First-principles data

Within r²SCAN+rVV10 with HSE06 band edges, fcc Co(110)/rhombohedral GeTe(11-20) (remark: this method failed a lab check: a barrier's change between two metals on one substrate) is found to have an electron barrier of 0.392 eV.
Within r²SCAN+rVV10 with HSE06 band edges, Fm-3m Al(110) on F-43m GaN(110) (remark: this method failed a lab check: a barrier's change between two metals on one substrate) is found to have an electron barrier of 0.70 eV and a hole barrier of 2.30 eV. Experiment gives Al on GaN a Schottky barrier for electrons of 0.8 eV (n-type, chemically cleaned, air-exposed, SXPS) and a Schottky barrier for holes of 2.5 eV (chemically cleaned, air-exposed surface, SXPS).
Within r²SCAN+rVV10 with HSE06 band edges, Pm-3m Ti3AlN(100) on Pm-3m LaAlO3(110) (remark: this method failed a lab check: a barrier's change between two metals on one substrate) is found to have an electron barrier of 0.68 eV and a hole barrier of 4.18 eV.
Within r²SCAN with HSE06 band edges, the Ni/α-Ga2O3(11-20) interface (remark: this method failed its lab check) is found to have an electron barrier of 1.38 eV and a hole barrier of 3.24 eV. Measurements on Ni on Ga2O3 (β) find a Schottky barrier for electrons of 1.35 eV (film, (001) face, I-V thermionic emission fit).